r2SCAN gives Ba₂Ca₃Pd₂ intermetallic (C2/m) an energy above hull of 48 meV/atom, a cohesive energy of 3.05 eV/atom, a states at Fermi level of 0.54 per eV per atom, an unenhanced Sommerfeld coefficient of 8.89 mJ/(mol K²) and a density of 4.09 g/cm³. r2SCAN gives W₃Ru intermetallic (Pm-3n) an energy above hull of 123 meV/atom, a cohesive energy of 7.44 eV/atom, a states at Fermi level of 1.03 per eV per atom, an unenhanced Sommerfeld coefficient of 9.68 mJ/(mol K²), a density of 17.54 g/cm³ and a formation energy with spin-orbit coupling of 0.115 eV/atom. r2SCAN predicts that Pd₅PtIn₂ intermetallic (Pbam) has an energy above hull of 23 meV/atom, a cohesive energy of 4.34 eV/atom, a states at Fermi level of 0.75 per eV per atom, an unenhanced Sommerfeld coefficient of 14.16 mJ/(mol K²), a density of 12.4 g/cm³ and a formation energy with spin-orbit coupling of -0.461 eV/atom. r2SCAN predicts that the ruthenium iridium oxide RuIrO₄ (I4₁md) has an isochoric heat capacity (50 K) of 8.4 J/(mol K), an isochoric heat capacity (100 K) of 32.4 J/(mol K), an isochoric heat capacity (200 K) of 75.6 J/(mol K), an isochoric heat capacity (298 K) of 103.2 J/(mol K), an isochoric heat capacity (600 K) of 135.0 J/(mol K) and an isochoric heat capacity (1000 K) of 144.0 J/(mol K). r2SCAN predicts that Sc₈CuGa₂ intermetallic (C2/m) has an energy above hull of 68 meV/atom, a cohesive energy of 4.08 eV/atom, a states at Fermi level of 0.65 per eV per atom, an unenhanced Sommerfeld coefficient of 16.9 mJ/(mol K²) and a density of 3.99 g/cm³. PBEsol+DMFT predicts that LaCoC2 (Amm2) has an electronic heat capacity coefficient γ of 5.080 mJ/(mol K²). r²SCAN+rVV10 predicts that the vanadium tungsten selenide VWSe₄ (P-6m2) has an energy above hull of 4 meV/atom, a cohesive energy of 4.75 eV/atom, a states at Fermi level of 0.07 per eV per atom, an unenhanced Sommerfeld coefficient of 1.02 mJ/(mol K²), a density of 7.40 g/cm³ and a formation energy with spin-orbit coupling of -0.719 eV/atom. r2SCAN gives La₂Pd₂SbAs (P-6m2) an energy above hull of 19 meV/atom, a cohesive energy of 4.89 eV/atom, a states at Fermi level of 0.20 per eV per atom, an unenhanced Sommerfeld coefficient of 2.76 mJ/(mol K²), a density of 7.91 g/cm³ and a formation energy with spin-orbit coupling of -1.312 eV/atom. r2SCAN gives SrLaAuZn (P4mm) an energy above hull of 57 meV/atom, a cohesive energy of 3.19 eV/atom, a states at Fermi level of 0.63 per eV per atom, an unenhanced Sommerfeld coefficient of 5.88 mJ/(mol K²), a density of 7.31 g/cm³ and a formation energy with spin-orbit coupling of -0.547 eV/atom. r2SCAN predicts that the lithium lanthanum germanide LiLaGe (P-62m) has an energy above hull of 0.0 meV/atom, a cohesive energy of 3.91 eV/atom, a states at Fermi level of 0.017 per eV per atom, an unenhanced Sommerfeld coefficient of 0.12 mJ/(mol K²) and a density of 5.06 g/cm³. PBEsol+DMFT gives CoRh₇ intermetallic (Fm-3m) (remark: not the ground state) an electronic heat capacity coefficient γ of 46.336 mJ/(mol K²). r2SCAN predicts that Mg₃PdAu₂Ga₃ intermetallic (P-62m) has an energy above hull of 0.0 meV/atom, a cohesive energy of 3.25 eV/atom, a states at Fermi level of 0.34 per eV per atom, an unenhanced Sommerfeld coefficient of 7.20 mJ/(mol K²), a density of 8.43 g/cm³ and a formation energy with spin-orbit coupling of -0.529 eV/atom. r2SCAN predicts that Pd₂₀Sb₇ with 6/20 substitution of Pd atoms by Pt has a volume change on forming from the elements of -13.6 %, a heat of formation of -0.390 eV/atom and an energy above competing phases of 0.00016 eV/atom. r2SCAN predicts that YPdSn intermetallic (P-62m) has an energy above hull of 99 meV/atom, a cohesive energy of 4.72 eV/atom, a states at Fermi level of 0.55 per eV per atom, an unenhanced Sommerfeld coefficient of 3.87 mJ/(mol K²), a density of 7.90 g/cm³ and a formation energy with spin-orbit coupling of -0.889 eV/atom. PBEsol+DMFT gives the lithium cobalt nitride LiCoN (Pmn2₁) (+4.5% equibiaxial strain in (010)) an electronic heat capacity coefficient γ of 7.857 mJ/(mol K²). r2SCAN predicts that CsLiAm2O4 (Cmcm) has an energy above hull of 0.0 meV/atom, a cohesive energy of 4.91 eV/atom, a states at Fermi level of 0.24 per eV per atom, an unenhanced Sommerfeld coefficient of 4.48 mJ/(mol K²), a density of 8.74 g/cm³ and a formation energy with spin-orbit coupling of -2.679 eV/atom. r2SCAN predicts that Ag₃In₂Ga₂ intermetallic (C2/m) has an energy above hull of 60 meV/atom, a cohesive energy of 2.71 eV/atom, a states at Fermi level of 0.30 per eV per atom, an unenhanced Sommerfeld coefficient of 4.90 mJ/(mol K²) and a density of 8.17 g/cm³. PBEsol, harmonic, at constant volume predicts that Zr5Ga2C3 (R-3m) (element: Ga) has a harmonic heat capacity at 298 K by PBEsol of 206 J/(mol K). PBEsol+DMFT predicts that the magnesium cobalt nickel boride MgCoNi₂B (P4/mmm) has an electronic heat capacity coefficient γ of 3.235 mJ/(mol K²). PBEsol+DMFT predicts that Ti₅Ag₃ intermetallic (P-4m2) has an electronic heat capacity coefficient γ of 47.032 mJ/(mol K²). PBEsol+DMFT predicts that MnSi4 (Im-3m) (on the lattice of MnGe4) has an electronic heat capacity coefficient γ of 52.05 mJ/(mol K²). r2SCAN gives the magnesium platinum silicide Mg₂PtSi₂ (P4/mbm) an energy above hull of 28 meV/atom, a cohesive energy of 4.19 eV/atom, a states at Fermi level of 0.30 per eV per atom, an unenhanced Sommerfeld coefficient of 3.50 mJ/(mol K²), a density of 5.96 g/cm³ and a formation energy with spin-orbit coupling of -0.501 eV/atom. PBEsol+DMFT gives the cobalt silicide Co₃Si (Cmcm) an electronic heat capacity coefficient γ of 48.32 mJ/(mol K²). PET-OMAD-S (machine-learned potential) predicts that CuSiSbS (R3m) has a lowest optical phonon at the zone centre (negative if imaginary) of 53.29 cm⁻¹, a mean linear thermal expansion coefficient at 300 K of 9.400 10⁻⁶/K, a thermal expansion coefficient across the c axis at 300 K of 2.021 10⁻⁶/K, a thermal expansion coefficient along the c axis at 300 K of 24.16 10⁻⁶/K, a mean Grüneisen parameter at 300 K of 1.061 and a heat capacity at constant pressure at 300 K of 90.88 J/(mol K).